DFT results

1. rhombohedral Ba2SrTeO6 (R-3, #148), Ba vacancy, at the defect's most favorable μ limit: r2SCAN with HSE06 band edges (remark: further charges may be stable) defect formation energy ΔHD,q (q = 0, EF = EV) 4.02 eV, defect formation energy ΔHD,q (q = -1, EF = EV) 4.13 eV, defect formation energy ΔHD,q (q = -2, EF = EV) 5.50 eV
2. cubic CaCu4Cd (F-43m, #216): HSE06 hybrid DFT bulk elastic modulus 76 GPa
3. Zr0.1818Al0.1818O0.6364 glass, substitutional C on the Al site: HSE06 hybrid DFT (remark: this method missed its lab check; a learned potential made the glass; only 3 of 6 sites gave a value) SD of vertical charge transition level from E_VBM across defect sites (q: -1 → 0) 0.13 eV
4. rhombohedral MgVO2 (R-3m, #166), at 300 kelvin: r2SCAN+U phonon thermal conductivity (κph) 31 W/mK, κL (isotopically pure) 33 W/mK, lattice thermal conductivity κL for 100 nm grains 19 W/mK, phonon thermal diffusivity 9.5 mm²/s, CV/V 3.26 MJ/(m³ K), anharmonic phonon linewidth as a percentage of phonon frequency (weighted by heat capacity) 0.62
5. tetragonal K2MgSiS4 (I-42m, #121): r2SCAN meta-GGA calculated energy gap 4.26 eV
6. monoclinic Ba5Nb2O9(O2) (C2/c, #15), (110)-oriented surface, terminated by half a layer of Ba4O2 over O: r2SCAN meta-GGA mean in-plane tensile surface stress 0.7 N/m
7. Si0.3636N0.1818O0.4545 glass, substitutional Ti on the Si site: HSE06 hybrid DFT (remark: this method failed its lab check in oxides; a learned potential made the glass; HSE06 spreads holes too much in silica) σ[ε(0/-1)] over sites, level referenced to the VBM 0.74 eV, σ[ε(-1/-2)] over sites, level referenced to the VBM 0.74 eV
8. Zr2Te4O11Br2 (P-1): r2SCAN+rVV10 calculated direct band gap 3.13 eV, calculated band gap with SOC 2.94 eV
9. K2NiF4-type Ca2SiO4, Si self-interstitial, at the defect's most favorable μ limit: r2SCAN with HSE06 band edges defect formation energy ΔHD,q (q = +4, EF = EV) -5.91 eV, defect formation energy ΔHD,q (q = +1, EF = EV) 4.93 eV, defect formation energy ΔHD,q (q = 0, EF = EV) 8.28 eV, defect formation energy ΔHD,q (q = -1, EF = EV) 12.06 eV
10. Ti6CuTe2, (10-10) thin film, thickness t ≈ 12 Å (ordered-cell indices), V substitution at the outermost Ti sites: PBEsol+DMFT calculated energy gap 0.00 eV
11. triclinic C14H10BrMnN2O3S (P-1, #2): r2SCAN+rVV10 E_above_hull 267 meV/atom, energy of cohesion 5.15 eV/atom, density ρ 1.91 g/cm³
12. monoclinic Cu2CdSiSSe3 (Cm, #8): DFT-LDA lowest optical-branch frequency at the BZ center (negative for an imaginary mode) 50.05 cm⁻¹
13. ZnSnAs2 (P-4m2): r2SCAN+rVV10 E_above_hull 0.0 meV/atom, energy of cohesion 3.06 eV/atom, density ρ 5.56 g/cm³, SOC-corrected formation energy -0.244 eV/atom [measured: ZnSnAs2 (I-42d): formation enthalpy -58.6 kJ/mol, or -0.152 eV/atom; ZnSnAs2 (chalcopyrite, I-42d): density 5.53 g/cm³ (pycnometric)]
14. rhombohedral Rb2K2HgBi2 (R-3m, #166): r2SCAN+rVV10 atomic volume 47.4 Å^3/atom
15. K2Ag2MgCl6 (R-3m): r2SCAN+rVV10 atomic volume 27.5 Å^3/atom
16. mullite-type Bi2Fe4O9, at 300 kelvin: r2SCAN+U phonon thermal conductivity (κph) 3.8 W/mK, κL (isotopically pure) 3.8 W/mK, lattice thermal conductivity κL for 100 nm grains 2.4 W/mK, phonon thermal diffusivity 1.6 mm²/s, CV/V 2.39 MJ/(m³ K), anharmonic phonon linewidth as a percentage of phonon frequency (weighted by heat capacity) 2.9
17. Sc2B3C2 (Cmmm): r2SCAN meta-GGA atomic volume 10.4 Å^3/atom
18. olivine-type LiCaAsO4: r2SCAN meta-GGA density ρ 3.42 g/cm³, ΔE vs. competing phases 13 meV/atom, energy of cohesion 4.88 eV/atom
19. cubic Ca4P6N12S (I-43m, #217), holes: HSE06 + SOC 300 K Seebeck coefficient when doped to 1e+18 carriers per cubic centimeter 712 μV K⁻¹, 300 K Seebeck coefficient when doped to 1e+19 carriers per cubic centimeter 514 μV K⁻¹, 300 K Seebeck coefficient when doped to 1e+20 carriers per cubic centimeter 319 μV K⁻¹, 300 K Seebeck coefficient when doped to 1e+21 carriers per cubic centimeter 145 μV K⁻¹
20. tetragonal LaCu2GaAl (I-4m2, #119): r2SCAN meta-GGA ρλ along the worst axis 18.3 ×10⁻¹⁶ Ω m²
21. monoclinic MgCdZnSe3 (Cm, #8): HSE06 hybrid DFT atomic volume 26.1 Å^3/atom
22. monoclinic Ga2Al3As5 (Cm, #8), -2.4% uniaxial deformation along [100], cell otherwise fixed: r2SCAN meta-GGA lowest optical-branch frequency at the BZ center (negative for an imaginary mode) 75.03 cm⁻¹
23. Ga3PBi2 (P3m1): GGA-PBEsol heat of formation 0.01 eV/atom
24. Nb4Si (C2/m): r2SCAN meta-GGA atomic volume 17.2 Å^3/atom
25. rhombohedral MnTi3Te6 (R-3, #148): r2SCAN + SOC magnetic anisotropy energy density -0.48 MJ/m³, magnetic anisotropy energy (MAE) -0.20 meV per magnetic atom, spin contribution to the magnetization 0.13 T
26. tetragonal RbAl(NH2)4 (P4/n, #85): r2SCAN+rVV10 and r2SCAN electron polaron coupling constant α 3.00, electron-polaron binding energy Eb 118 meV, conduction-band polaron mass 0.79 m_e, mean longitudinal optical phonon energy 38 meV
27. La4GeS3 (I4/mmm): r2SCAN+rVV10 modulus of rigidity 44.6 GPa, Young's modulus (Y) 112 GPa, Poisson ratio (ν) 0.26, density ρ 5.64 g/cm³, bulk modulus of elasticity 77.8 GPa, Ranganathan–Ostoja-Starzewski anisotropy index 1.4
28. Sr5Ag2Ga (I4/mcm): r2SCAN meta-GGA modulus of rigidity 11.1 GPa, Young's modulus (Y) 29.0 GPa, Poisson ratio (ν) 0.31, density ρ 4.24 g/cm³, bulk modulus of elasticity 24.8 GPa, Ranganathan–Ostoja-Starzewski anisotropy index 0.23
29. monoclinic Zn2Ga3 (C2/m, #12): r2SCAN meta-GGA (remark: elastically unstable) elastic stiffness C46 -8.5 GPa
30. orthorhombic V3B4 (Immm, #71): r2SCAN meta-GGA modulus of rigidity 249 GPa, Young's modulus (Y) 582 GPa, Poisson ratio (ν) 0.17, density ρ 5.51 g/cm³, bulk modulus of elasticity 292 GPa, Ranganathan–Ostoja-Starzewski anisotropy index 0.09 [measured: density 5.43 g/cm³ (orthorhombic, theoretical (X-ray) density)]
31. hexagonal RhB: r2SCAN meta-GGA EFG tensor eigenvalue Vzz for Rh -12.5 ×10²¹ V/m², Rh-site field-gradient asymmetry parameter 0.00, EFG tensor eigenvalue Vzz for B 1.10 ×10²¹ V/m², B-site field-gradient asymmetry parameter 0.00, B quadrupolar coupling constant CQ (absolute value) 1.08 MHz, highest nuclear quadrupole resonance frequency of boron 0.540 MHz
32. orthorhombic Fe10OF19 (Amm2, #38): r2SCAN+U B/G ratio 3.43, P-wave velocity VP 6.06 km/s, shear wave velocity 2.78 km/s, average speed of sound 3.13 km/s, Debye temperature 406 K, minimum lattice thermal conductivity 1.2 W/mK